formula & symmetry & system & functional & result \\
\hline
CuAu2TaTe4 & P-42m & - & r2SCAN & K$_{0}$ 32 GPa \\
zinc selenate (ZnSeO$_{4}$) & #63 & mobile holes (h⁺) & HSE06 with spin–orbit coupling & Seebeck coefficient α for a doping density of 1e+18/cm³ at 600 K 730 μV/K; Seebeck coefficient α for a doping density of 1e+19/cm³ at 600 K 532 μV/K; Seebeck coefficient α for a doping density of 1e+20/cm³ at 600 K 336 μV/K; Seebeck coefficient α for a doping density of 1e+21/cm³ at 600 K 157 μV/K \\
orthorhombic MnC5O5I & Cmcm, No. 63 & - & r2SCAN+U+rVV10 & hole effective mass along the a axis 5.1 m_e; effective mass of holes in the b direction 12 m_e; c-axis hole effective mass 48 m_e \\
AgAl3As2Te2 & P-4m2 & (114) surface, ending in AlAsTe over AgAl, from the bulk band edges & r2SCAN+rVV10 & surface ionization potential 4.98 eV \\